First-principles data

| Formula | Symmetry | Method | Remark | Result |
|---|---|---|---|---|
| YZrIr2Al | I-4m2 | MACE-MPA-0 (machine-learned potential) | - | cell volume V (Z = 2) 198.9 Å³ |
| Pr4Mn3Ge16 | P4/mmm | DFT-PBE | - | cell volume V 445.5 Å³; number of atoms in the cell 23; volume per atom 19.37 Å³ |
| KRb3Hg2O4 | Amm2 | SevenNet-l3i5 (machine-learned potential) | - | cell volume V 507.2 Å³; number of formula units Z 2 |
| 2H-MoTe2 | P63/mmc | DFT-r2SCAN | - | cell volume V 162.1 Å³; number of formula units Z 2 |
| Mg4PdZn | C2/m | SevenNet-l3i5 (machine-learned potential) | doubtful: it relaxed to a cell whose proportions differ from the given one's by over 8% | cell volume V (12 atoms) 227.1 Å³ |
| MgAg2SiS4 | Pmn21 | PET-OMat-S (machine-learned potential) | - | cell volume V (16 atoms) 353.2 Å³ |
| Ag16O5 | P-42m | DFT-r2SCAN | - | cell volume V 364.4 Å³; number of atoms in the cell 21; volume per atom 17.35 Å³ |
| PbBi | C2/m | DFT-r2SCAN | - | cell volume V (16 atoms) 544.6 Å³; volume per atom 34.04 Å³ |
| PtNiSi2 | Pmc21 | DFT-PBE | - | cell volume V (8 atoms) 110.2 Å³ |
| CuIn5Se8 | C2 | r2SCAN+rVV10 | - | cell volume V 767.5 Å³; number of formula units Z 2 |
| W2Mo2SeTe7 | Pm | rev-vdW-DF2 | - | cell volume V 298.0 Å³; number of formula units Z 1 |
| GeBi2Sb2S7 | P3m1 | DFT (LDA) | - | cell volume V (Z = 1) 274.9 Å³; volume per atom 22.91 Å³ |
| RbGdS4 | P4/nbm | r2SCAN+rVV10 | - | cell volume V (12 atoms) 291.2 Å³ |
| Ba3Ti3O8 | C2/m | DFT-r2SCAN | - | cell volume V (28 atoms) 391.2 Å³ |
| CoPtTi2Si4 | Pm | DFT-r2SCAN | - | cell volume V (8 atoms) 113.3 Å³ |
| cubic SbNa3 | Fm-3m | BLYP | - | cell volume V 441.9 Å³; number of formula units Z 4 |
| HfZr3CN3 | Pmm2 | DFT-r2SCAN | - | cell volume V 97.52 Å³; number of formula units Z 1; volume per atom 12.19 Å³ |
| Bi4O4I3Br | Pm | SevenNet-0 (machine-learned potential) | doubtful: it relaxed to a cell whose proportions differ from the given one's by over 8% | cell volume V 323.1 Å³; number of atoms in the cell 12 |
| Ba2MgAgAl4 | C2/m | DFT-r2SCAN | - | cell volume V 456.3 Å³; number of formula units Z 2 |
| Cu3WAs2 | P-4m2 | MS-B86bl | - | cell volume V 87.04 Å³; number of atoms in the cell 6 |
| NaScSn2O6 | I-42m | SevenNet-l3i5 (machine-learned potential) | - | cell volume V (Z = 2) 248.5 Å³ |
| Y3CuZrS7 | P63mc | DFT-PBEsol | - | cell volume V (24 atoms) 495.6 Å³; volume per atom 20.65 Å³ |
| Sr4In2Ga | R-3m | PET-MAD-S 1.6 (machine-learned potential) | - | cell volume V (hexagonal axes) 770.3 Å³; number of atoms in the cell 21 |
| Rh2Cd3In | Fmmm | DFT-r2SCAN | - | cell volume V (24 atoms) 498.5 Å³ |
| GeSiC | Imm2 | DFT-PBEsol | - | cell volume V (Z = 4) 169.6 Å³ |
| Ru2RhNiAl4 | R-3m | DFT-PBE | - | cell volume V (hexagonal axes) 315.3 Å³; number of formula units Z 3 |
| Ga3Al2PAs4 | R3m | DFT-PBEsol | - | cell volume V (hexagonal axes, 30 atoms) 666.3 Å³ |
| Cu3In2GaO6 | C2/m | DFT-PBE | - | cell volume V (Z = 2) 322.4 Å³; volume per atom 13.43 Å³ |
| TiNbRu2 | P4/mmm | DFT-r2SCAN | - | cell volume V (4 atoms) 60.30 Å³ |
| Co2GaBiO6 | R3 | DFT-r2SCAN | not the ground state | cell volume V (hexagonal axes, 30 atoms) 318.8 Å³ |
| Ga5N2PAs2 | R3m | r2SCAN-L | - | cell volume V (hexagonal axes) 526.6 Å³; number of formula units Z 3 |
| Na2O | Pn-3m | PET-OMAD-S (machine-learned potential) | - | cell volume V 124.8 Å³; number of formula units Z 2 |